DFT results

We ran PET-OMAD-S (machine-learned potential) on In5AlP5As [P3m1] and found that its unit-cell volume is 299.8 Å³ and its number of formula units Z is 1. When NiCu2Al4 [R3m] is calculated with MACE-MPA-0 (machine-learned potential), the unit-cell volume (hexagonal axes) is 297.3 Å³ and the number of atoms in the cell is 21. We ran DFT (r2SCAN) on LaN2 [No. 15] and found that its unit-cell volume (Z = 4) is 175.8 Å³. When Ba2ZrTiO6 [No. 123] is calculated with rigid-ion Morse (force field), the unit-cell volume is 138.5 Å³ and the number of atoms in the cell is 10. We ran DFT-PBEsol on Mn7FeB8 [No. 8] and found that its unit-cell volume (32 atoms) is 257.9 Å³. We ran PET-MAD-S 1.6 (machine-learned potential) on Ag2ClBr [No. 122] and found that its unit-cell volume is 456.9 Å³ and its number of formula units Z is 4. When magnesium germanium nitride (MgGeN2) [No. 166] is calculated with revTPSS, the unit-cell volume (hexagonal axes, Z = 3) is 164.9 Å³. We ran r2SCAN+rVV10 on AsOBr [No. 5] and found that its unit-cell volume is 282.0 Å³, its number of atoms in the cell is 12 and its volume per atom is 23.50 Å³. When PtTiS2 [No. 166] is calculated with DFT (r2SCAN), the unit-cell volume (hexagonal axes) is 210.0 Å³ and the number of formula units Z is 3. When V2W2Al [No. 12] is calculated with DFT (r2SCAN), the unit-cell volume is 147.2 Å³ and the number of atoms in the cell is 10. When Hf2ZnAl [No. 47] is calculated with DFT-PBEsol, the unit-cell volume is 71.17 Å³, the number of atoms in the cell is 4 and the volume per atom is 17.79 Å³. When C40 TaSi2 [P6422] is calculated with DFT-PBEsol, the unit-cell volume (9 atoms) is 128.9 Å³. We ran DFT-PBEsol on Pd4CuAl3 [No. 229] and found that its unit-cell volume is 220.2 Å³, its number of formula units Z is 2 and its volume per atom is 13.76 Å³. When Fe2TeI3 [No. 8] is calculated with r2SCAN+U+rVV10, the unit-cell volume (12 atoms) is 401.2 Å³ and the volume per atom is 33.43 Å³. We ran HISS+SOC on K3Mg2BiO6 [No. 12] and found that its unit-cell volume (24 atoms) is 320.7 Å³. We ran r2SCAN+rVV10 on Ba4IrCuZn2 [No. 187] and found that its unit-cell volume (Z = 1) is 290.9 Å³ and its volume per atom is 36.36 Å³.